Crystal & Symmetry & System & Functional & Remark & Result \\
\hline
tetragonal CuMgSi & P4/nmm & - & r2SCAN & - & DOS within ~0.2 eV of E$_{F}$ 0.272 states/eV per atom \\
hexagonal CuAuZr & P$\bar{6}$m2 & - & LDA & - & DOS within ~0.2 eV of E$_{F}$ 0.585 states/eV per atom; average electron speed at the Fermi level 5.146 10⁵ m/s \\
tetragonal ZnPtAgHf & I$\bar{4}$m2 & same cell size and shape as HfRhPtZn & WC & - & DOS within ~0.2 eV of E$_{F}$ 0.506 states/eV per atom; average electron speed at the Fermi level 4.062 10⁵ m/s \\
CuAuMg4 & I422, #97 & - & r2SCAN & - & DOS within ~0.2 eV of E$_{F}$ 0.324 states/eV per atom; intraband plasma frequency ω$_{p}$ (isotropic average) 6.880 eV; bare in-plane plasma frequency ω$_{p}$,ab 7.086 eV; intraband plasma energy for polarisation parallel to the c axis 6.449 eV; directionally averaged resistivity–mean free path product 11.07 10⁻¹⁶ Ω m²; ab-plane ρ × λ 10.64 10⁻¹⁶ Ω m² \\
rhombohedral InY$_{2}$S & R$\bar{3}$m & - & r²SCAN+rVV10 & - & DOS within ~0.2 eV of E$_{F}$ 0.451 states/eV per atom \\
Cr2Pt3 & I4/mmm & - & OFR2 & - & DOS within ~0.2 eV of E$_{F}$ 0.850 states/eV per atom; spin polarization near the Fermi level 19.57 %; largest atomic spin magnetic moment 0.903 μ_B \\
orthorhombic Ti$_{3}$Zr$_{2}$N$_{5}$ & Immm & (0 1 0) facet, 8.8 Å thick & r2SCAN & - & DOS within ~0.2 eV of E$_{F}$ 0.495 states/eV per atom \\
rhombohedral AlB$_{3}$As$_{4}$ & R3m & - & AM05 & - & DOS within ~0.2 eV of E$_{F}$ 0.081 states/eV per atom \\
monoclinic Al$_{6}$Nb & C2/m & - & PBEsol & - & DOS within ~0.2 eV of E$_{F}$ 0.487 states/eV per atom; Hill-averaged shear modulus G$_{H}$ 39.26 GPa; polycrystalline Young's modulus (Hill) 104.0 GPa; Hill-averaged Poisson ratio 0.325; polycrystalline longitudinal sound velocity 6.398 km/s; transverse sound velocity v$_{t}$ of the polycrystalline aggregate 3.261 km/s \\
hexagonal Co$_{5}$Fe & P$\bar{6}$2m & (10$\bar{1}$0) facet, 3.7 Å thick & r2SCAN & - & DOS within ~0.2 eV of E$_{F}$ 0.942 states/eV per atom; largest atomic spin magnetic moment 2.804 μ_B \\
hexagonal Zr$_{2}$GeN & P6$_{3}$/mmc & - & r²SCAN+rVV10 & - & DOS within ~0.2 eV of E$_{F}$ 0.392 states/eV per atom \\
orthorhombic AlWO$_{4}$ & Cmmm & uniaxial strain ∥ [001]: -1.5% & LDA & - & DOS within ~0.2 eV of E$_{F}$ 0.216 states/eV per atom \\
FeSi & P63/mmc & started as NiAs type & PBEsol & - & DOS within ~0.2 eV of E$_{F}$ 0.899 states/eV per atom; average electron speed at the Fermi level 3.184 10⁵ m/s; spin polarization near the Fermi level 13.60 %; relative energy E$_{rel}$ (reference: P213 structure) 182.4 meV/atom \\
cubic Y$_{3}$MgN & Pm$\bar{3}$m & under biaxial strain of +1.5% in the (001) plane & PBEsol & doubtful: the average over energy may be far from the value at the Fermi level itself, and can even change the other way & DOS within ~0.2 eV of E$_{F}$ 1.050 states/eV per atom \\
RuTa$_{5}$ & - & (010) thin film, ~14 Å slab cut parallel to the {110} planes of the cubic parent structure & MS-B86bl & - & DOS within ~0.2 eV of E$_{F}$ 0.849 states/eV per atom \\
trigonal Sn$_{2}$InTe$_{3}$ & P$\bar{3}$m1 & (11$\bar{2}$0) facet, 4.4 Å thick & LDA & - & DOS within ~0.2 eV of E$_{F}$ 0.403 states/eV per atom \\
orthorhombic Pd$_{2}$Mo & Immm & - & WC & - & DOS within ~0.2 eV of E$_{F}$ 0.688 states/eV per atom; average electron speed at the Fermi level 4.580 10⁵ m/s \\
tetragonal InCu$_{2}$W & P4/mmm & same cell size and shape as WIr$_{2}$In & r2SCAN & - & DOS within ~0.2 eV of E$_{F}$ 0.370 states/eV per atom; average electron speed at the Fermi level 5.854 10⁵ m/s; intraband plasma frequency ω$_{p}$ (isotropic average) 5.299 eV; bare in-plane plasma frequency ω$_{p}$,ab 5.417 eV; intraband plasma energy for polarisation parallel to the c axis 5.054 eV; directionally averaged resistivity–mean free path product 12.82 10⁻¹⁶ Ω m² \\
TaTi2 & Cmmm & - & r2SCAN & - & DOS within ~0.2 eV of E$_{F}$ 1.982 states/eV per atom \\
orthorhombic CoHfSi$_{2}$ & Cmcm & (0 0 1) facet, 5.8 Å thick & HSEsol & - & DOS within ~0.2 eV of E$_{F}$ 0.379 states/eV per atom \\
ZrTiGeSi3 & C2 & - & r²SCAN+D3(BJ) & - & DOS within ~0.2 eV of E$_{F}$ 0.323 states/eV per atom \\
cubic MoNbBa$_{2}$O$_{6}$ & Fm$\bar{3}$m & P = 20 GPa & AM05 & not the ground state; doubtful: the k-mesh, or the interpolation on it, may be too coarse & DOS within ~0.2 eV of E$_{F}$ 0.305 states/eV per atom \\
orthorhombic InPd$_{3}$ & Pmmn & (1 0 0) facet, 6.9 Å thick & HSE06 & - & DOS within ~0.2 eV of E$_{F}$ 0.316 states/eV per atom \\
hexagonal VSi$_{2}$ & - & - & r2SCAN & - & DOS within ~0.2 eV of E$_{F}$ 0.545 states/eV per atom \\
tetragonal Ni$_{6}$GeTe$_{2}$ & I4mm & (1 0 0) facet, 3.7 Å thick & PBEsol & - & DOS within ~0.2 eV of E$_{F}$ 1.170 states/eV per atom \\
trigonal Zr$_{2}$YN$_{3}$ & P$\bar{3}$m1 & (11$\bar{2}$0) facet, 9.8 Å thick & r2SCAN & - & DOS within ~0.2 eV of E$_{F}$ 0.329 states/eV per atom \\
tetragonal AgPd$_{2}$Hf & P4/mmm & (1 1 0) facet, 7.2 Å thick & PBEsol & doubtful & DOS within ~0.2 eV of E$_{F}$ 0.426 states/eV per atom \\
tetragonal Cu$_{3}$Ta & I4/mmm & same cell size and shape as TaNi$_{3}$ & r²SCAN+rVV10 & - & DOS within ~0.2 eV of E$_{F}$ 0.586 states/eV per atom; average electron speed at the Fermi level 3.823 10⁵ m/s \\
tetragonal Au$_{2}$RhSc & P4/mmm & uniaxial strain ∥ [110]: +3% & r2SCAN & - & DOS within ~0.2 eV of E$_{F}$ 0.125 states/eV per atom; elastic strain energy 4.248 meV/atom; tension-positive uniaxial stress 2.989 GPa \\
orthorhombic InZr$_{3}$N & Pmmm & - & WC & - & DOS within ~0.2 eV of E$_{F}$ 0.691 states/eV per atom \\
monoclinic Cr$_{2}$Y$_{2}$B$_{3}$ & C2/m & - & PBEsol & - & DOS within ~0.2 eV of E$_{F}$ 0.644 states/eV per atom \\
trigonal Al$_{3}$AgNiPt & P3m1 & - & LDA & doubtful & DOS within ~0.2 eV of E$_{F}$ 0.377 states/eV per atom \\